| Formula | Space group | Method | Remark | Result |
|---|---|---|---|---|
| orthorhombic Pb₂ZrSnO₆ | No. 25 | revPBE | - | volume of the unit cell (10 atoms) 151.1 Å³ |
| monoclinic GaAlBNAs₂ | No. 8 | N12 | - | volume of the conventional unit cell (24 atoms) 371.9 Å³ |
| tetragonal VNb₂Pt | No. 131 | r²SCAN | - | unit cell volume (Z = 2) 130.3 Å³ |
| monoclinic MoRuCoPtSi₈ | No. 10 | LDA | - | cell volume V (Z = 1) 172.8 Å³; volume per atom 14.40 Å³ |
| PtSi | Pm-3m | GGA-PBE | - | unit cell volume (Z = 1) 29.25 Å³ |
| tetragonal W₂IrNi | No. 123 | PET-OMat-S (machine-learned potential) | - | unit cell volume (4 atoms) 57.28 Å³; volume per atom 14.32 Å³ |
| monoclinic Ga₄AlP₄N | No. 8 | GGA-PBEsol | - | unit cell volume 362.8 Å³; number of atoms in the cell 20 |
| Ti8ON4 | P-4m2 | r²SCAN | - | cell volume V (13 atoms) 149.6 Å³ |
| cubic Mn₃Pb | No. 225 | r²SCAN+rVV10 | not the ground state | volume of the conventional unit cell (Z = 4) 279.8 Å³ |
| monoclinic CoMoO(PO₄) | No. 15 | r²SCAN+U | - | cell volume V (Z = 4) 377.3 Å³ |
| monoclinic CuMnF₄ | No. 12 | r²SCAN+U | - | cell volume (12 atoms) 147.5 Å³ |
| RbLiH2O2 | Pm | MACE-MPA-0 (machine-learned potential) | - | unit cell volume 90.20 Å³; number of atoms in the cell 6 |
| tetragonal MnCuSe₂ | No. 115 | r²SCAN+rVV10 | - | volume of the unit cell 84.38 Å³; number of atoms in the cell 4 |
| tetragonal ScHfAs | No. 129 | GGA-PBEsol | - | unit cell volume 116.0 Å³; number of atoms in the cell 6; volume per atom 19.33 Å³ |
| Pd3Pb | Pm-3m | OFR2 | - | cell volume V 66.24 Å³; number of atoms in the cell 4 |
| orthorhombic Pu₂ClF₆ | No. 71 | r²SCAN+U | - | cell volume (18 atoms) 275.6 Å³; volume per atom 15.31 Å³ |
| monoclinic La₂ZnGaC₂ | No. 8 | r²SCAN | - | volume of the unit cell 245.3 Å³; number of formula units Z 2 |
| monoclinic Ti₄CoNiAl₅ | No. 6 | HSE | - | volume of the unit cell 166.9 Å³; number of atoms in the cell 11 |
| monoclinic Pb₂NbO₂(SeO₃)₂Cl | No. 4 | PBE0 | - | volume of the conventional unit cell (Z = 2) 482.2 Å³ |
| tetragonal Pb₂BiNbO₆ | No. 123 | GGA-PBEsol | - | unit-cell volume (10 atoms) 149.8 Å³ |
| rhombohedral LuTa₃Re₃Os | No. 166 | r²SCAN | - | unit cell volume (hexagonal axes) 397.7 Å³; number of formula units Z 3; volume per atom 16.57 Å³ |
| tetragonal BeHgPb₂S₄ | No. 111 | GGA-PBEsol | - | volume of the unit cell 205.8 Å³; number of atoms in the cell 8 |
| titanium dioxide-II | - | r²SCAN+U | - | cell volume V 123.1 Å³; number of formula units Z 4; volume per atom 10.26 Å³ |
| trigonal Sc₂TaS₆ | No. 162 | r²SCAN+D4 | - | cell volume V 191.3 Å³; number of atoms in the cell 9 |